Q: What does r2SCAN with HSE06 band edges give for a Cl_{O} center in pyrochlore Sc2Si2O7 (48f site at (0.43, 0.12, 0.12), most favorable growth conditions for the defect) (remark: further charges may be stable)?
A: The formation energy with the Fermi level at midgap is 2.99 eV.

Q: What does r2SCAN+rVV10 with HSE06 band edges give for a V_{Cd} center in CdSe (P6_3mc, no. 186) (Wyckoff position 2b at (1/3, 2/3, 0.25), growth conditions that minimize the defect formation energy) (remark: further charges may be stable)?
A: The formation energy with the Fermi level at midgap is 1.70 eV.

Q: What does r2SCAN with HSE06 band edges give for Li on Zn's site in Mg3ZnO4 (P-43m) (in the growth that favours it most) (remark: further charges may be stable)?
A: The formation energy with the Fermi level at midgap is 1.13 eV.

Q: What does r2SCAN with HSE06 band edges give for an O_{i} center in perovskite BiInO3 (Pna2_1, no. 33) (under the most favorable growth conditions for the defect)?
A: The formation energy with the Fermi level at midgap is 1.26 eV.

Task: estimate the r2SCAN+rVV10 with HSE06 band edges result for a Li_{i} center in AgAuCl4 (C2/c, no. 15) (at the chemical potentials of the host's decomposition phases) (remark: further charges may be stable).
Answer: formation energy with the Fermi level at midgap 0.49 eV

Q: What does r2SCAN with HSE06 band edges give for a H_{i} center in beta-ZnP2 (P2_1/c, no. 14) (under the most favorable growth conditions for the defect)?
A: The formation energy with the Fermi level at midgap is 1.75 eV.

Q: What does r2SCAN with HSE06 band edges give for an Al_{Si} center in Zn2SnSiAs4 (I-4, no. 82) (under the most favorable growth conditions for the defect)?
A: The formation energy with the Fermi level at midgap is -0.15 eV.

Task: estimate the r2SCAN with HSE06 band edges result for O vacancy in anorthite (CaAl2Si2O8) (P-1) (site 2i at 0.01 0.07 0.33, in the growth that favours it most) (remark: further charges may be stable).
Answer: formation energy with the Fermi level at midgap 1.19 eV

Q: What does r2SCAN with HSE06 band edges give for Mg on Ga's site in CuGa2AsS2 (I-4m2) (in the growth that favours it most)?
A: The formation energy with the Fermi level at midgap is 0.80 eV.

Task: estimate the r2SCAN+rVV10 with HSE06 band edges result for a La_{Ba} center in BaSb2Se4 (P2_1/c, no. 14) (4e (0.34, 0.7, 0.9), under optimal growth conditions for forming this defect) (remark: further charges may be stable).
Answer: formation energy with the Fermi level at midgap 0.06 eV

Task: estimate the r2SCAN with HSE06 band edges result for a Mg_{i} center in MgZn3O4 (Cm, no. 8) (under the most favorable growth conditions for the defect) (remark: further charges may be stable).
Answer: formation energy with the Fermi level at midgap 1.22 eV

Q: What does r2SCAN with HSE06 band edges give for Mg on Ga's site in CaGa2O4 (Pna21) (site 4a at 0.15 0.24 0.35, in the growth that favours it most)?
A: The formation energy with the Fermi level at midgap is 1.38 eV.